DFT results

Crystal & Symmetry & Functional & Cell volume V (hexagonal axes) [Å³] & Number of formula units Z \\
\hline
GeBi$_{2}$Se$_{4}$ & No. 160 & rev-vdW-DF2 & 572.0 & 3 \\